Computed values

compound & symmetry & case & functional & remark & result & experimental value \\
\hline
KHF₂ & R3̄m, No. 166 & - & r2SCAN shifted to the HSE06 gap & - & zero-frequency electronic refractive index 1.30; optical permittivity ε_opt 1.69; real part of the complex refractive index at 589 nm 1.30; Δn(λ → ∞) 0.044; Δn(589 nm) 0.044; Abbe number Vd 120 & KHF2 (I4/mcm): refractive index 1.327 (at 589 nm, least principal value) \\
hexagonal Mg(0001)/trigonal HfS₂(0001) & - & - & r2SCAN+rVV10 & this method failed a lab check: work of separation & work per unit area to separate the interface into two free surfaces 0.584 J/m² & - \\
yttrium selenide Y₃Se₂ & R3̄m, No. 166 & - & r2SCAN+rVV10 & - & 11 component of the elastic stiffness tensor in Voigt notation 123 GPa; 12 component of the elastic stiffness tensor in Voigt notation 29.2 GPa; 13 component of the elastic stiffness tensor in Voigt notation 50.0 GPa; 33 component of the elastic stiffness tensor in Voigt notation 119 GPa; 44 component of the elastic stiffness tensor in Voigt notation 42.0 GPa; 14 component of the elastic stiffness tensor in Voigt notation -21.2 GPa & - \\
Sr₆N₂Te₃ & R3̄c, No. 167 & - & r2SCAN+SOC & - & valence-band spin splitting 0.00 meV; valence-band spin-splitting constant 0.00 eV Å; SOC-induced conduction-band spin splitting 0.00 meV; coefficient α of the linear-in-k spin splitting in the conduction band 0.00 eV Å & - \\
skutterudite Co₂Ge₃Te₃ & - & N dopant on a Te site, at (0.05, 0.6, 0.6), Wyckoff 18f & r2SCAN with HSE06 band edges & further charges may be stable & number of unpaired electrons in the +3 charge state 0.00; number of unpaired electrons in the 0 charge state 1; number of unpaired electrons in the -1 charge state 0.00 & - \\
IrSiSe & P21/c & (010) surface, ending in Si over Se & r²SCAN & - & outward relaxation of surface Si atoms relative to the slab center -0.05 Å & - \\
tantalum boride TaB₂ & I4₁/amd, No. 141 & - & r²SCAN & - & (1/ρ)(dρ/dT) at 300 K 0.44 % per K; volume resistivity at 77 K 1.1 μΩ-cm; 300 K resistivity of a 8 nm line along the most conductive of the three axes 16 μΩ-cm; current-weighted electron mean free path at 300 K 7.0 nm; transport relaxation time τtr (Drude model, 300 K) 6.7 fs; electronic thermal conductivity from the Wiedemann–Franz law at 300 K 80 W/m·K & - \\
intermetallic LaPt₄Ga₆ & P6̄m2, No. 187 & Pd dopant on a Pt site (8-fold site), sublattice concentration 1/12 & HSE06 & - & ΔE_sub 0.35 eV & - \\
Na2Pr4O2Cl9 & P21/m & (100) surface, ending in 4 Cl over 2 Na, from the bulk band edges & r²SCAN & 4f levels left out & surface ionization potential (IP) 3.23 eV & - \\
sodium indium iodide NaIn₂I₃ & Immm, No. 71 & -1.5% (010) biaxial strain & SCAN+rVV10 & - & ΔE vs. the undeformed cell 2.509 meV/atom; avg. in-plane stress (+ = tension) -0.790 GPa & - \\
K₂Fe(TeO₄)₂·2H₂O & P1̄, No. 2 & Fe-57 Moessbauer spectrometry & r²SCAN & - & Fe isomer shift relative to α-Fe 1.06 mm/s; QS(Fe) 2.55 mm/s; EFG tensor eigenvalue Vzz for Fe 15.1 ×10²¹ V/m²; (Vxx − Vyy)/Vzz at the Fe site 0.28; atomic-sphere spin moment ms(Fe) 3.51 μ_B & - \\
MgGeZn₃O₅ & Imm2, No. 44 & at the lattice parameters of MgCdZn₃O₅ & HSE06 & - & theoretical Eg^dir 1.847 eV & - \\